WTa (P21/m) by PBEsol -> unit cell volume 66.12 Å³, number of formula units Z 2
TiGeO4 (Cmmm) by PBE -> unit cell volume 122.0 Å³, number of formula units Z 2
PbSn5Se5S (Cm) by PET-MAD-S 1.6 (machine-learned potential) -> unit cell volume (24 atoms) 670.5 Å³
ordered CdS0.5Te0.5 (R-3m) by PET-MAD-S 1.6 (machine-learned potential) -> unit cell volume (hexagonal axes, 12 atoms) 288.1 Å³, volume per atom 24.01 Å³
TiTaW2 (F-43m) by r2SCAN -> unit cell volume 261.7 Å³, number of formula units Z 4
delta-niobium nitride by PBEsol -> unit cell volume (Z = 4) 83.92 Å³
Fr3SiTe3 (C2/m) by r2SCAN+rVV10 -> unit cell volume (Z = 4) 1312 Å³, volume per atom 46.84 Å³
Pd4CuAgSn2 (P4/nmm) by r2SCAN -> unit cell volume (16 atoms) 257.8 Å³